Simulation summary

Within HSE06 + spin-orbit coupling, the interface of Al0.6875In0.3125As with Ga0.3125In0.6875P on a (001) Ga0.3125In0.6875P substrate is found to have an electron barrier from the first layer into the second of -0.422 eV, a hole barrier from the first layer into the second of 0.154 eV, a theoretical first layer's gap of 1.900 eV and a theoretical second layer's gap of 1.632 eV.

triclinic Cu$_{3}$O$_{8}$P$_{2}$ (P$\bar{1}$, triclinic) was studied in r²SCAN, where its energy above hull equals 0.0 meV/atom, its cohesive energy equals 4.84 eV/atom and its density equals 4.44 g/cm³.

tetragonal CoN$_{2}$Sr$_{2}$ (I4/mmm, tetragonal) was studied in r²SCAN, where its bulk modulus equals 76 GPa.

monoclinic InNiSr (C2/m, monoclinic) was studied in r²SCAN, where its resistivity times mean free path along worst axis equals 51.8 ×10⁻¹⁶ Ω m².